Computed values

Formula & Space group & System & Theory & Remark & Result \\
\hline
orthorhombic Sr2TbCu2GaO7 & Ima2 & - & r2SCAN & - & mean phonon frequency (Sr) 135 cm-1; mean phonon frequency (Tb) 128 cm-1; mean phonon frequency (Cu) 225 cm-1; mean phonon frequency (Ga) 246 cm-1; mean phonon frequency (O) 391 cm-1 \\
Zr$_3$Ti$_2$Pt$_3$ & No. 193 & - & r2SCAN & - & quadrupole coupling size (Ti) 12.3 MHz; highest NQR line (Ti) 2.65 MHz \\
C$_6$H$_8$Cl$_2$N$_2$Ni & No. 13 & 6 GPa & rVV10 & without LO-TO splitting & highest zone-center phonon frequency 3187 cm-1 \\
Co$_7$Ge & No. 25 & - & r2SCAN & - & bulk modulus 206 GPa \\
Fe$_2$Rh$_7$Pt$_2$ & No. 2 & - & r2SCAN & - & states at Fermi level with spin-orbit coupling 1.08 per eV per atom; cohesive energy with spin-orbit coupling 5.22 eV/atom \\
Ba$_2$CoF$_6$ & No. 2 & - & r2SCAN+U & - & highest phonon frequency 511 cm-1; highest longitudinal phonon frequency at gamma 509 cm-1; mean phonon frequency 209 cm-1; Debye temperature of the mean phonon frequency 402 K; widest phonon gap 0 cm-1; zero point energy 38.9 meV/atom \\
CaMgAu2 & P4/mmm & - & AM05 & - & lowest optical phonon at the zone centre (negative if imaginary) 67.33 cm⁻¹ \\
Co10OsB3 & Fm-3m & - & r2SCAN & - & largest atomic moment 1.65 μB; magnetisation 1.10 T; size of the spin polarisation at Fermi level 11 %; lead of parallel spins over the best other order 73.8 meV per magnetic atom \\
Al$_{3.733}$Y$_{0.267}$C$_3$ & No. 166 & random-alloy phase & r2SCAN & The semilocal gap was 0.06 eV narrower at other k-points than at the end members' valleys, so the gap is too wide by about that & volume 12.0 Å³/atom \\
RhSF & P3m1 & P on S's site & DD-RSH-CAM & - & transition level above valence band (+1/0) 0.18 eV; transition level below conduction band (+1/0) 2.20 eV; transition level above valence band (0/-1) 1.35 eV; transition level below conduction band (0/-1) 1.03 eV \\
NiGe(BO$_3$)$_2$ & No. 148 & (10-14) facet & r2SCAN+U & - & surface energy 0.97 J/m2 \\
Ta$_6$Nb$_5$Pt & No. 71 & - & r2SCAN & - & states at the Fermi level 0.88 per eV per atom \\
CrSbSe4 & C2/m & - & r2SCAN+rVV10 & - & mean Bader charge (Cr) 1.25 e; mean Bader charge (Sb) 1.23 e; mean Bader charge (Se) -0.62 e \\
cubic BiKRb2F6 & Fm-3m & holes in the valence band & HSE06 with spin–orbit coupling & - & Seebeck coefficient at 300 K (doping 1e+18 per cm³) 718 μV/K; Seebeck coefficient at 300 K (doping 1e+19 per cm³) 520 μV/K; Seebeck coefficient at 300 K (doping 1e+20 per cm³) 324 μV/K; Seebeck coefficient at 300 K (doping 1e+21 per cm³) 138 μV/K \\
Ca$_3$AgIn$_2$ & No. 65 & - & r2SCAN & - & mean Bader charge (Ca) 1.32 e; mean Bader charge (Ag) -1.38 e; mean Bader charge (In) -1.29 e \\
YFe$_3$Al$_9$ & No. 12 & - & r2SCAN & - & formation energy -0.34 eV/atom \\
Cs$_2$PbCdO$_4$ & No. 82 & (301) facet & r2SCAN & may be polar & surface energy 0.54 J/m2 \\
Ag$_2$CuFeF$_7$ & No. 15 & - & HSE06 & - & sizes of the largest moments within atomic spheres (Fe) 4.08 μB; sizes of the largest moments within atomic spheres (Cu) 0.82 μB; sizes of the largest moments within atomic spheres (F) 0.10 μB \\
Sc3TaCo4 & P4/mmm & -2% biaxial strain in the (001) plane & MACE-MPA-0 (machine-learned potential) & - & volume 14.7 Å³/atom \\
ordered Pd$_4$Te$_{0.5}$S$_{0.5}$ & No. 81 & - & SevenNet-l3i5 (machine-learned potential) & - & shear modulus (Hill average) 30.67 GPa; Young's modulus (Hill average) 85.15 GPa; highest zone-centre vibration of the computed cell 262.7 cm⁻¹; energy of mixing from Pd4S and Pd4Te in the P-421c structure 12.77 meV/atom; Poisson's ratio (Hill average) 0.388; longitudinal speed of sound in a polycrystal 4.056 km/s \\
ordered CdTe$_{0.8}$S$_{0.2}$ & No. 160 & - & r2SCAN with spin–orbit coupling & The undoped crystal's own electrons and holes change the coefficient by 10 μV/K or more up to 10¹⁸ per cm³ at 600 K and up to 10¹⁹ at 900 K, and the second set's often at heavier doping and lower temperature too. Those values hang on the gap, and on giving electrons and holes the same relaxation time. r2SCAN usually makes a gap too narrow. HSE06 gives these bands a gap of 0.84 eV & undoped carriers of each sign (300 K) 2.2e+14 per cm³; undoped carriers of each sign (600 K) 8e+16 per cm³; undoped carriers of each sign (900 K) 8.2e+17 per cm³ \\
Hg5TeS4 & P3m1 & - & r2SCAN+rVV10 & - & plasma frequency 0.57 eV; rms Fermi velocity 2.61 ×10⁵ m/s; resistivity times mean free path 469 ×10⁻¹⁶ Ω m²; lowest plasma frequency 0.23 eV; highest plasma frequency 0.68 eV; resistivity times mean free path along best axis 330 ×10⁻¹⁶ Ω m² \\
Sr$_6$Mg$_5$In & No. 65 & - & r2SCAN & - & elastic constant (C44) 24.1 GPa; elastic constant (C55) 23.9 GPa; elastic constant (C66) 6.7 GPa \\
Sc$_2$RhZn & No. 123 & - & PBEsol & - & lowest optical phonon at the zone centre (negative if imaginary) 120.7 cm⁻¹; resistivity from phonons at 300 K (along c) 15.37 μΩ cm; electron-phonon coupling constant λ 0.298; electrons' mean free path at 300 K 8.143 nm \\